{"formula": "Sn0.75Ge0.25S", "sg": "Pnma", "case": "disordered solid solution", "xc": "r2SCAN+rVV10", "enthalpy of formation [eV per atom]": -0.46}
{"formula": "Mg2CuSn", "sg": "F-43m", "xc": "r2SCAN+rVV10", "enthalpy of formation [eV per atom]": 0.09}
{"formula": "Si2Se", "sg": "Cmcm", "xc": "r2SCAN+rVV10", "enthalpy of formation [eV per atom]": -0.20}
{"formula": "CdZn2S2Se", "sg": "R3m", "xc": "PBEsol+D3(BJ)", "remark": "doubtful: it includes the strain energy of another functional's geometry", "enthalpy of formation [eV per atom]": -0.67}
{"formula": "La2Zn2SbAsO2", "sg": "P4mm", "xc": "r²SCAN", "enthalpy of formation [eV per atom]": -2.01}
{"formula": "MoPd7", "sg": "C2/m", "xc": "r²SCAN", "enthalpy of formation [eV per atom]": -0.08}
{"formula": "SmAcBe2O5", "sg": "C2", "xc": "r²SCAN", "enthalpy of formation [eV per atom]": -3.32}
{"formula": "TaRuSi", "sg": "Pnma", "xc": "r2SCAN+SOC", "remark": "doubtful: it includes the strain energy of another functional's geometry", "enthalpy of formation [eV per atom]": -0.71}
{"formula": "ordered Fe3Al0.5Ga0.5", "sg": "Pmmn", "case": "2/2 superlattice", "xc": "GGA-PBEsol", "enthalpy of formation [eV per atom]": -0.16}
{"formula": "ordered WOI0.5Br1.5", "sg": "P1", "xc": "r2SCAN+rVV10", "enthalpy of formation [eV per atom]": -1.25}
{"formula": "PbZn3Te4", "sg": "R3m", "xc": "SCAN+rVV10", "remark": "doubtful: it includes the strain energy of another functional's geometry", "enthalpy of formation [eV per atom]": -0.33}
{"formula": "BaSrPdPtH8", "sg": "Cm", "xc": "GGA-PBEsol", "enthalpy of formation [eV per atom]": -0.51}
{"formula": "Ti3Ir2CuGaAl2", "sg": "Amm2", "xc": "r2SCAN+D3(BJ)-ATM", "enthalpy of formation [eV per atom]": -0.75}
{"formula": "La2RuPtSi6", "sg": "Amm2", "xc": "LDA", "enthalpy of formation [eV per atom]": -0.85}
{"formula": "LiCa4TaNb2O12", "sg": "I4/mmm", "xc": "GGA-PBEsol", "enthalpy of formation [eV per atom]": -2.84}
{"formula": "Ti5ZnTl2", "sg": "I4/mmm", "xc": "HSE06", "remark": "doubtful: it includes the strain energy of another functional's geometry", "enthalpy of formation [eV per atom]": 0.04}
{"formula": "CuAsTe2", "sg": "Pnma", "xc": "r2SCAN+rVV10", "enthalpy of formation [eV per atom]": 0.00}
{"formula": "CsCd4As3", "sg": "P4/mmm", "xc": "r²SCAN", "enthalpy of formation [eV per atom]": -0.37}
{"formula": "HfNbMo", "sg": "Imma", "xc": "SevenNet-0 (machine-learned potential)", "enthalpy of formation [eV per atom]": -0.11}
{"formula": "Sn2HfGeN4", "sg": "Cm", "xc": "r2SCAN+D3(BJ)", "enthalpy of formation [eV per atom]": -0.46}
{"formula": "CoSiF6", "sg": "R-3", "xc": "r2SCAN+U", "enthalpy of formation [eV per atom]": -3.04}
{"formula": "RbBi4S6", "sg": "Cmcm", "xc": "r2SCAN+rVV10", "enthalpy of formation [eV per atom]": -0.57}
{"formula": "LiRhS2", "sg": "P-3m1", "xc": "GGA-PBEsol", "enthalpy of formation [eV per atom]": -0.87}
{"formula": "Hf3Ru4In", "sg": "R-3m", "xc": "r²SCAN", "enthalpy of formation [eV per atom]": -0.71}
{"formula": "CaGdCuSe2S", "sg": "Cmcm", "xc": "r²SCAN", "enthalpy of formation [eV per atom]": -1.77}
{"formula": "Hf3CP", "sg": "Cmcm", "xc": "r²SCAN", "enthalpy of formation [eV per atom]": -1.13}
{"formula": "Ba10N5ICl4", "sg": "R-3m", "xc": "r2SCAN+rVV10", "enthalpy of formation [eV per atom]": -1.59}
{"formula": "Sr2Pt4AgAs3", "sg": "P-4m2", "xc": "r²SCAN", "enthalpy of formation [eV per atom]": -0.74}
{"formula": "Pd5Ga", "sg": "P-62m", "xc": "GGA-PBEsol", "enthalpy of formation [eV per atom]": -0.32}
{"formula": "Al2SbP", "sg": "I-42d", "xc": "HSE06", "enthalpy of formation [eV per atom]": -0.47}
{"formula": "ordered BeSiP1.5Sb0.5", "sg": "C2", "xc": "GGA-PBEsol", "enthalpy of formation [eV per atom]": -0.22}
{"formula": "Mg3N2", "sg": "R-3c", "xc": "r²SCAN", "enthalpy of formation [eV per atom]": -0.87, "experiment": "Mg3N2 (Ia-3): formation enthalpy = -460.66 kJ/mol (298 K)"}